{"formula": "barium strontium silver antimonide BaSrAg2Sb2", "sg": "P-3m1", "xc": "r2SCAN+rVV10", "cell volume (6 atoms) [Å³]": 177.0}
{"formula": "MgZn3S2Se2", "sg": "Cmm2", "xc": "PET-OMat-S+D3(BJ) (machine-learned potential)", "cell volume V [Å³]": 347.9, "number of formula units Z": 2, "volume per atom [Å³]": 21.74}